a-Si0.69Al0.31O0.49N0.91
functional: r²SCAN+rVV10
remark: a learned potential made the glass
specific mass: 2.99 g/cm3

AlPdRhZn (#99)
functional: r2SCAN
volumetric mass density: 9.213 g/cm3
average nearest-neighbor distance: 2.582 Å
lattice parameter a: 3.021 Å
c-axis lattice parameter: 5.957 Å
average of the 14 shortest interatomic distances from the Al site: 2.766 Å

copper(II) nitrate (#2)
functional: r²SCAN+U+rVV10
volumetric mass density: 2.79 g/cm3
ΔE vs. competing phases: 24 meV atom⁻¹

Cu32Ga15PSc16 (#229)
functional: r2SCAN
volumetric mass density: 6.92 g/cm3
ΔE vs. competing phases: 53 meV atom⁻¹
cohesive energy (E_coh): 4.07 eV per atom
electronic density of states at the Fermi level N(EF): 0.32 per eV per atom

Cl6CsIrRb2 (#87)
functional: PBEsol
volumetric mass density: 3.748 g/cm3
average nearest-neighbor distance: 2.622 Å
lattice parameter a: 7.508 Å
c-axis lattice parameter: 11.14 Å
average of the 6 shortest interatomic distances from the Cs site: 3.278 Å

Bi4Cu2Sn2Sr (#1)
functional: r2SCAN
volumetric mass density: 7.92 g/cm3
ΔE vs. competing phases: 41 meV atom⁻¹
cohesive energy (E_coh): 3.00 eV per atom
electronic density of states at the Fermi level N(EF): 0.19 per eV per atom

SrPdSnSb (Cmcm)
functional: r²SCAN+rVV10
volumetric mass density: 6.92 g/cm3

Fe4Pt (#166)
functional: r2SCAN
volumetric mass density: 10.91 g/cm3
ΔE vs. competing phases: 8 meV atom⁻¹
cohesive energy (E_coh): 5.03 eV per atom
electronic density of states at the Fermi level N(EF): 0.49 per eV per atom

AgF10H2Na3O2Sn2 (#1)
functional: r2SCAN
volumetric mass density: 4.02 g/cm3
ΔE vs. competing phases: 20 meV atom⁻¹
cohesive energy (E_coh): 3.97 eV per atom

Ga3Pt5 (#65)
functional: r2SCAN
volumetric mass density: 16.53 g/cm3
ΔE vs. competing phases: 24 meV atom⁻¹
cohesive energy (E_coh): 5.18 eV per atom
electronic density of states at the Fermi level N(EF): 0.31 per eV per atom

Ir2OS3 (#8)
functional: r²SCAN+rVV10
volumetric mass density: 8.81 g/cm3
ΔE vs. competing phases: 106 meV atom⁻¹
cohesive energy (E_coh): 5.10 eV per atom

Ba3O5Zr (#71)
functional: r2SCAN
volumetric mass density: 5.94 g/cm3
ΔE vs. competing phases: 59 meV atom⁻¹
cohesive energy (E_coh): 6.07 eV per atom

lithium dimolybdate (#2)
functional: r²SCAN+U+rVV10
volumetric mass density: 3.98 g/cm3
ΔE vs. competing phases: -2 meV atom⁻¹

GeLi2Se2Te2Zn (#1)
functional: r2SCAN
volumetric mass density: 4.422 g/cm3
average nearest-neighbor distance: 2.488 Å
lattice parameter a: 6.138 Å
lattice constant b: 6.142 Å
c-axis lattice parameter: 6.998 Å
average of the 4 shortest interatomic distances from the Li site: 2.671 Å

KLi2AlSi4O10F2 (C2)
functional: r²SCAN+rVV10
volumetric mass density: 2.88 g/cm3
ΔE vs. competing phases: -23 meV atom⁻¹
cohesive energy (E_coh): 5.99 eV per atom
lab value: KLi2AlSi4O10F2 (polylithionite-1M, C2/m): density = 2.823 g/cm³ (calculated from X-ray cell)

LaSi3Sr (#63)
functional: r2SCAN
volumetric mass density: 4.33 g/cm3

Ge12Sb6NTe24 (Cm), no spin
functional: r²SCAN+rVV10
volumetric mass density: 6.14 g/cm3
cohesive energy (E_coh): 3.01 eV per atom
electronic density of states at the Fermi level N(EF): 0.369 per eV per atom

CuIn6Sb2 (P-62m), P-62m order with 42% unlike pairs
functional: r2SCAN
volumetric mass density: 6.956 g/cm3
average nearest-neighbor distance: 2.940 Å
lattice parameter a: 7.845 Å
c-axis lattice parameter: 8.922 Å

a-Hf0.76Y0.18La0.06O1.28N0.4
functional: r²SCAN+rVV10
remark: a learned potential made the glass
specific mass: 8.59 g/cm3

β-tantalum oxynitride (#14)
functional: r2SCAN
volumetric mass density: 10.95 g/cm3
ΔE vs. competing phases: -55 meV atom⁻¹
cohesive energy (E_coh): 7.34 eV per atom

Ac4F10Hf4Ni4PtSb2Sn3 (#156)
functional: HSE06
volumetric mass density: 9.48 g/cm3

NiPt8 (#139)
functional: r2SCAN
volumetric mass density: 20.03 g/cm3
ΔE vs. competing phases: 1 meV atom⁻¹
cohesive energy (E_coh): 5.61 eV per atom
electronic density of states at the Fermi level N(EF): 1.03 per eV per atom

a-Al2O3–CaO–BaO–SiO2 (42.9 mol% Al2O3, 37.1 mol% CaO, 11.4 mol% BaO, 8.6 mol% SiO2)
functional: r²SCAN+rVV10
remark: a learned potential made the glass
gravimetric density: 3.240 g/cm3
Young's modulus: 93.629 GPa
mean coordination of the cations: 5.016
bond length (mean): 2.107 Å
energy of formation: -3.252 eV per atom

AuGaO5Si (#63)
functional: r2SCAN
volumetric mass density: 6.01 g/cm3
ΔE vs. competing phases: 107 meV atom⁻¹
cohesive energy (E_coh): 4.87 eV per atom